Simulation summary

Compound; Symmetry; Case; Method; Result
LaMnSi; P4/nmm; -; r2SCAN + spin-orbit coupling; "magneto-crystalline anisotropy energy density K_MCA 0.95 MJ/m³; magnetocrystalline anisotropy energy 0.40 meV per magnetic atom"
MnRh5Pt2; I4/mmm; -; r2SCAN meta-GGA; "Bader partial charge averaged over Mn sites 0.92 e; Bader partial charge averaged over Rh sites -0.10 e; Bader partial charge averaged over Pt sites -0.21 e"
La2NiAu2; C2/m; (010)-oriented surface, 4.0 Å thick film; r2SCAN meta-GGA; "mean nearest-neighbor separation 2.545 Å; height difference between the highest and lowest nuclei in the film 3.214 Å; shortest interatomic distance 2.326 Å"
MgBe2P2; P-3m1; (11-20) surface, 5.4 Å film; DFT (PBEsol); surface EA 4.62 eV
AsCl5 (arsenic pentachloride); P63/mmc; with the lattice vectors of SbCl5; rev-vdW-DF2; average electron effective mass 0.57 m_0
cubic gadolinia; -; 300 K; r2SCAN meta-GGA; third-order force as a percentage of the second-order force for classical thermal displacements 15
Sr3Au2O4; Pmmn; -; r2SCAN meta-GGA; net magnetization 0.00 Bohr magnetons per atom
BaB2O4 (BBO); Pbcn; -; r2SCAN meta-GGA; calculated minimum direct energy gap 5.32 eV
BaAgScS3; Pnma; -; r2SCAN meta-GGA; "effective electron mass in the b direction 0.44 m_0; electron m* (∥ a) 1.3 m_0; m_e* along c 6.9 m_0"
Ba2BiOsO6; R-3; -; r2SCAN meta-GGA; "formation energy relative to the convex hull 0.0 meV per atom; cohesive energy (E_coh) 5.20 eV atom⁻¹; density 8.31 g/cm3; E_form (SOC) -2.002 eV atom⁻¹"
Li2Mn(CO3)(SO4); P21/m; -; HSE06 hybrid DFT; calculated E_g 5.80 eV
La2NiIrO6; P21/c; -; r2SCAN+U; "11 component of the elastic stiffness tensor in Voigt notation 247 GPa; 12 component of the elastic stiffness tensor in Voigt notation 166 GPa; 13 component of the elastic stiffness tensor in Voigt notation 131 GPa; 22 component of the elastic stiffness tensor in Voigt notation 199 GPa; 23 component of the elastic stiffness tensor in Voigt notation 118 GPa; 33 component of the elastic stiffness tensor in Voigt notation 291 GPa"